r2SCAN gives Ac2MnSbS6 in P21/c a mean Bader basin volume (Mn) of 10.9 Å³, a mean Bader basin volume (Ac) of 24.2 Å³, a mean Bader basin volume (Sb) of 17.6 Å³ and a mean Bader basin volume (S) of 27.3 Å³. r2SCAN with HSE06 band edges predicts that an interstitial H atom in LiCuCO$_3$ in P2$_1$/c, monoclinic has a zero phonon line (hole capture at charge -1) of 2.02 eV, a relaxation energy (hole capture at charge -1) of 1.07 eV, an emission peak if radiative (hole capture at charge -1) of 0.95 eV and an emission width at 300 K (hole capture at charge -1) of 0.59 eV. LDA predicts that TaPd in P4/nmm, tetragonal has a density of states within about 0.2 eV of the Fermi level of 0.564 states/eV per atom and a mean Fermi velocity of 4.471 10⁵ m/s. r2SCAN predicts that HfZrCo$_4$B$_4$ in P4/mmm, tetragonal has an interband ε2 (3 eV) of 9.2 and an interband ε2 (5 eV) of 9.9. HSE06 gives F on the S site in alpha-zinc thioaluminate (remark: further charges may be stable) a transition level above valence band (+1/-1) of 3.24 eV and a transition level below conduction band (+1/-1) of 0.19 eV. r2SCAN gives MgTiZn$_3$ in P-1, triclinic a calculated band gap of 0.00 eV. AM05 predicts that Zn substituting for Al (site 2 of 3) in InAlN2 in Cm (1 in 8) (remark: doubtful: it includes the strain energy of another functional's geometry) has a substitution energy of 3.97 eV. r2SCAN gives V$_4$AuGaC$_2$ in P-6m2, hexagonal a field gradient Vzz (Ga) of -13.7 ×10²¹ V/m², a field gradient's asymmetry (Ga) of 0.00, a quadrupole coupling size (Ga) of 56.4 MHz, a highest NQR line (Ga) of 28.2 MHz and a field gradient's asymmetry (C) of 0.00. r2SCAN+rVV10 shifted to the HSE06 gap predicts that C$_{17}$H$_{15}$ClO in P-1, triclinic has an onset of direct absorption at 10 per μm of 3.20 eV, a direct absorption at 589 nm of 0.00 per μm and an efficiency of an ideal solar cell 0.5 μm thick by direct absorption of 4.2 %. r2SCAN predicts that Pu$_4$C$_2$Cl$_5$ in Immm, orthorhombic has an electrons per atom (filled shells, Cl 3p) of 5.2 and a band centre from the Fermi level (filled shells, Cl 3p) of -5.82 eV. r2SCAN+rVV10 gives Ba$_2$CaYSe$_4$ in P2/m, monoclinic an elastic constant (C46) of 16.2 GPa. r2SCAN gives ZrTi$_2$Si in Cmcm, orthorhombic a colour CIELAB (L*) of 76, a colour CIELAB (a*) of 0.00, a colour CIELAB (b*) of 2 and a colour CIELAB (C*) of 2.